Computed values

When HfSnSe4 [P-3m1] (m/n superlattice, m = 1, n = 1) is calculated with rVV10, the atomic volume is 26.6 Å³ per atom.
When C15H19NO [P-1] is calculated with r²SCAN+rVV10, the electron effective mass m_e* at 3° from a is 2.9 m₀ and the m_e* along c is 10 m₀.
When a NdSe(100) contact to V2O5(001) is calculated with r²SCAN+rVV10 with HSE06 band edges (remark: this method failed a lab check: a barrier's change between two metals on one substrate; 4f levels left out), the Schottky barrier Φ_n is 0.28 eV and the Schottky barrier Φ_p is 2.55 eV.
We ran HSE06 on Ir4Cu3 [R3] and found that its elastic stiffness c33 is 407.7 GPa, its elastic stiffness c44 is 96.43 GPa, its polycrystalline Poisson's ratio ν (Hill average) is 0.316, its v_L (polycrystal) is 4.869 km/s, its polycrystalline shear wave velocity is 2.525 km/s and its Debye temperature (elastic) is 355.9 K.